DFT results

1. BaGeMoO5 (space group C2/c): r2SCAN+U magnetic moment 0.00 μB per formula unit
2. Al2GeSb2 (space group Imm2): r2SCAN+rVV10 magnetic moment 0.00 μB per formula unit
3. ScZn12 (space group I4/mmm): r2SCAN meta-GGA magnetic moment 0.00 μB per formula unit
4. NbCo2Zn (space group Fm-3m): optB88-vdW (remark: other calculations of this phase find no net moment) magnetic moment 0.93 μB per formula unit
5. FePd5Zn4 (space group P4/mmm): r2SCAN meta-GGA magnetic moment 3.66 μB per formula unit
6. BaMgVF6 (space group Cccm): r2SCAN+U magnetic moment 0.00 μB per formula unit
7. BiAlTeO6 (space group P312): r2SCAN+rVV10 magnetic moment 0.00 μB per formula unit
8. KZnN (space group P6_3/mmc): r2SCAN+rVV10 magnetic moment 0.00 μB per formula unit